{"compound": "Mg₂GeO₄", "space_group": "Fd3̄m, #227", "system": "uniaxial [001] strain of +3%", "method": "GW (G₀W₀@HSE06)", "theoretical minimum direct band gap [eV]": 6.546, "measured": "Mg2GeO4 (spinel, Fd-3m): optical gap 5.1 eV (film, spectroscopic ellipsometry)"}